We ran DFT-r2SCAN on Sc3Se4 (space group Cmmm) and found that its incompressibility is 66 GPa.
We ran r2SCAN+rVV10 on C₂₀H₂₀CoN₆O₁₀ (space group P1̄) and found that its zz component of the Co electric-field-gradient tensor in its principal axis system is 11.1 ×10²¹ V/m², its asymmetry parameter of the electric field gradient at Co is 0.86, its magnitude of the Co quadrupole coupling constant is 112 MHz and its highest-frequency Co NQR line is 22.2 MHz.
We ran r2SCAN with HSE06 band edges on an Ag vacancy in AgSnO(PO₄) (space group C2/c) (μi fixed by the host's decomposition phases) (remark: further charges may be stable) and found that its defect formation energy at mid-gap is 0.28 eV.
We ran HSE06 + spin-orbit coupling on mobile electrons in MoO₃ (space group Pna2₁) and found that its thermoelectric power (TEP) at room temperature with doping of 1e+18 per cubic centimetre is -546 μV/K, its thermoelectric power (TEP) at room temperature with doping of 1e+19 per cubic centimetre is -351 μV/K, its thermoelectric power (TEP) at room temperature with doping of 1e+20 per cubic centimetre is -188 μV/K and its thermoelectric power (TEP) at room temperature with doping of 1e+21 per cubic centimetre is -69 μV/K.
When Nd incorporated on the Sr sublattice in SrNiF₆ (space group R3̄m) is calculated with r2SCAN with HSE06 band edges (remark: further charges may be stable; 4f levels left out), the trap level Et − Ev (1+/0) is 2.29 eV and the trap depth Ec − Et (1+/0) is 1.64 eV.
We ran DFT-r2SCAN on CuNpSe2 (space group P21/c) and found that its shear modulus of elasticity is 35.2 GPa, its modulus of elasticity is 89.6 GPa, its transverse contraction ratio is 0.27, its crystallographic density Dx is 8.55 g/cm³, its modulus of hydrostatic compression is 64.8 GPa and its AU is 0.31.
We ran r2SCAN with HSE06 band edges on interstitial H in La2SnS5 (space group Pbam) (in the growth that favours it most) and found that its defect formation energy at mid-gap is 0.53 eV.
We ran DFT-r2SCAN on MnNi2 (space group I41/amd) and found that its formation enthalpy is -0.19 eV per atom.